First-principles data

According to PBEsol, Ti2NiGa (space group P4/mmm) has a calculated band-gap energy of 0.0 eV.

At the HSE06 level, Tl3Cu2PdF9 (space group P-3m1) shows a calculated band-gap energy of 2.7 eV.

At the r²SCAN level, antiperovskite Ni3InN shows a calculated band-gap energy of 0.0 eV.

According to HSE06, LuWO4 (space group Cmmm) has a calculated band-gap energy of 0.0 eV.

According to GW (G0W0@r²SCAN), BaAl2HfO6 (space group R32) has a calculated band-gap energy of 5.1 eV.

According to HSE06, FeP4O12 (space group P-1) has a calculated band-gap energy of 2.0 eV.

At the HSE06 level, lead carbonate (space group Pmmn) shows a calculated band-gap energy of 4.8 eV. As measured, PbCO3 (Pnma) has a band gap of 4.4 eV.

At the HSE06 level, pyrite-type lead dioxide shows a calculated band-gap energy of 0.0 eV. As measured, PbO2 (β, P42/mnm) has an optical gap of 1.7 eV.

At the r²SCANh level, PbZn31O16Se16 (space group C2) shows a calculated band-gap energy of 1.5 eV.

According to r²SCAN+rVV10, Tl3ThBr7 (space group Cm) has a calculated band-gap energy of 3.5 eV.

According to r²SCAN, Fe5CoSn2 (space group Amm2) has a calculated band-gap energy of 0.0 eV.

At the HSE06 level, LaCu2Zn2 (space group I4/mmm) (+3% biaxial strain in the (110) plane) shows a calculated band-gap energy of 0.0 eV.